Computed values

We ran PBEsol+DMFT on Au substituting for Mo (site 2 of 2) in alpha-NiMoO4 (C2/m) (1 in 4) and found that its highest long-lived on-site d-electron moment in the paramagnetic (PM) phase is 1.808 μ_B and its largest instantaneous d-shell magnetic moment is 1.869 μ_B.
When Mn4Pt4BiSb3 (P-43m) is calculated with PBEsol+DMFT, the highest long-lived on-site d-electron moment in the paramagnetic (PM) phase is 3.934 μ_B and the largest instantaneous d-shell magnetic moment is 4.030 μ_B.
We ran PBEsol+DMFT on MnCo3Al2 (Cmmm) (pressure: 8 GPa) and found that its highest long-lived on-site d-electron moment in the paramagnetic (PM) phase is 3.119 μ_B and its largest instantaneous d-shell magnetic moment is 3.365 μ_B.
We ran PBEsol+DMFT on SmFeSi (P4/nmm) and found that its highest long-lived on-site d-electron moment in the paramagnetic (PM) phase is 0.291 μ_B, its largest instantaneous d-shell magnetic moment is 1.711 μ_B and its ratio of the quasiparticle effective mass to the band mass is 1.279.
We ran PBEsol+DMFT on Cu_Mn (4-fold site) in Mn5NiS8 (I-4m2) (1 of 10 replaced) and found that its highest long-lived on-site d-electron moment in the paramagnetic (PM) phase is 3.579 μ_B and its largest instantaneous d-shell magnetic moment is 3.759 μ_B.
We ran PBEsol+DMFT on Fe3Co2Ni (C2/m) (pressure: 9 GPa) and found that its highest long-lived on-site d-electron moment in the paramagnetic (PM) phase is 1.420 μ_B, its largest instantaneous d-shell magnetic moment is 2.207 μ_B and its ratio of the quasiparticle effective mass to the band mass is 2.463.
When the Cr2Mn3Al(110) surface (P4/mmm) (4.0 Å thick layer) is calculated with PBEsol+DMFT, the highest long-lived on-site d-electron moment in the paramagnetic (PM) phase is 2.098 μ_B and the largest instantaneous d-shell magnetic moment is 2.824 μ_B.
When V4NO (I4_1md) (at the lattice parameters of Ti4NO) is calculated with PBEsol+DMFT, the highest long-lived on-site d-electron moment in the paramagnetic (PM) phase is 0.422 μ_B, the largest instantaneous d-shell magnetic moment is 1.953 μ_B and the ratio of the quasiparticle effective mass to the band mass is 1.539.